- Se2 Te1 (R-3m, #166): r2SCAN+D3(BJ) structural energy difference relative to the C2 form 18.98 meV atom⁻¹